formula  space group  method  result
In4Ga2AsSb5  P3m1  PET-OMAD-S (machine-learned potential)  unit cell volume 377.8 Å³; number of formula units Z 1; volume per atom 31.48 Å³
orthorhombic AgCu3Mn2F12  Cmmm  PBE+U  unit cell volume (Z = 2) 464.0 Å³; volume per atom 12.89 Å³